DFT-r2SCAN run on Np2H4S [R-3m] finished: energy above the convex hull = 47 meV atom⁻¹, E_coh per atom = 3.99 eV atom⁻¹, density ρ = 9.39 g/cm^3, formation enthalpy with spin-orbit coupling = -0.952 eV atom⁻¹
DFT-r2SCAN run on PtSO4 [P42/m], for T = 300 K finished: intragrain lattice thermal conductivity along a for a grain size of 100 nm = 10 W m⁻¹ K⁻¹, intragrain lattice thermal conductivity along b for a grain size of 100 nm = 10 W m⁻¹ K⁻¹, intragranular κ_lat along the c axis (grain size 100 nm) = 12 W m⁻¹ K⁻¹
DFT-r2SCAN run on Mg3Ga8Al3 [Immm] finished: R at λ = 450 nm = 78 %, R at λ = 550 nm = 78 %, R at λ = 633 nm = 78 %, R at λ = 650 nm = 77 %
DFT-r2SCAN run on PtPdTeO6 [P-31c] finished: volume per atom = 11.9 Å^3/atom
optB88-vdW run on Ti3GeC2 [P63/mmc] finished: C33 = 327 GPa, C44 = 130 GPa, C66 = 130 GPa
r²SCAN+rVV10 run on Pd2Si (11-21) on trigonal La2O3 (01-11) finished: d_min (film–substrate) = 1.66 Å, interface dipole potential = 1.94 eV
r²SCAN+SOC run on Ba3PbCl4F4 [P4mm] finished: hole-band spin splitting = 6 meV, valence-band linear Rashba/Dresselhaus spin-splitting coefficient = 0.10 eV Å, CB spin splitting = 160 meV, conduction-band spin-splitting coefficient α = 0.88 eV Å
DFT-r2SCAN run on RhCoIO6 [P-31c] finished: I-site Vzz = 4.78 ×10²¹ V/m², EFG asymmetry parameter η at the I site = 0.00, I quadrupolar coupling constant CQ (absolute value) = 79.6 MHz, highest NQR transition frequency for I = 23.9 MHz, O-site Vzz = -14.7 ×10²¹ V/m², EFG asymmetry parameter η at the O site = 0.74